First-principles data

- NaN3 (R-3m, #166): MS1 unit cell volume (hexagonal axes, 12 atoms) 175.1 Å³, volume per atom 14.59 Å³
- MgLa2CrO6 (P-1, #2): PBE+U unit cell volume (10 atoms) 121.2 Å³
- BiAsTe3 (Pnma, #62): r2SCAN+D4 unit cell volume 668.8 Å³, number of atoms in the cell 20
- Ti5Mo9P7 (P-6, #174): DFT-PBEsol unit cell volume 301.6 Å³, number of formula units Z 1
- stannite Cu2CdSnTe4: DFT-r2SCAN volume of the conventional unit cell 484.2 Å³, number of atoms in the cell 16
- NaGaSe2 (Pna21): DFT-r2SCAN unit cell volume 426.6 Å³, number of formula units Z 4, volume per atom 26.66 Å³
- RbLiZnO2 (I-4m2, #119): DFT-PBEsol cell volume (10 atoms) 138.9 Å³, volume per atom 13.89 Å³
- NiAuIn4 (P4/mmm, #123): SevenNet-0 (machine-learned potential) unit cell volume 133.5 Å³, number of atoms in the cell 6
- Li2HgGeS2Se2 (Fmm2, #42): DFT-HSE06 cell volume 733.8 Å³, number of atoms in the cell 32
- Y2MgZn3Ga4 (P-4m2, #115): DFT-r2SCAN cell volume 186.4 Å³, number of atoms in the cell 10
- Na2SO3 (P-3, #147): BEEF-vdW cell volume V (Z = 2) 165.7 Å³
- Ti2TaMoNi2 (P4mm, #99): EAM (force field) (remark: doubtful: it relaxed to a cell whose proportions differ from the given one's by over 8%) cell volume 91.16 Å³, number of atoms in the cell 6
- orthorhombic InS (Pnnm): DFT (LDA) cell volume (8 atoms) 179.5 Å³
- CsLi6TaO6 (R-3m, #166): DFT-r2SCAN unit cell volume (hexagonal axes, Z = 3) 441.4 Å³
- Gd4CoAl (F-43m): PBE+U cell volume 2460 Å³, number of formula units Z 16
- monoclinic Cu2SiS3: r2SCAN+rVV10 unit cell volume 412.6 Å³, number of atoms in the cell 24
- KAl(SO4)2 (R-3, #148): DFT-HSE06 cell volume (hexagonal axes, 36 atoms) 478.4 Å³
- V2In (I4/mmm, #139): PET-OMat-S (machine-learned potential) volume of the conventional unit cell (6 atoms) 97.56 Å³, volume per atom 16.26 Å³
- Al2GeS (I-42d): DFT-r2SCAN volume of the unit cell (Z = 4) 349.3 Å³
- NaAg3Br3I (P4/mmm, #123): PET-OMAD-S (machine-learned potential) conventional cell volume (Z = 1) 197.0 Å³
- Y4GeAsS2 (P2/m): DFT-r2SCAN unit-cell volume 186.4 Å³, number of atoms in the cell 8
- V5W3Pd4 (Imm2, #44): DFT-r2SCAN unit-cell volume (24 atoms) 348.6 Å³
- MgIr2O6 (Cmmm): DFT-r2SCAN cell volume 386.3 Å³, number of formula units Z 4
- Rb2AgBiCl6 (Fm-3m): DFT-r2SCAN unit cell volume (40 atoms) 1236 Å³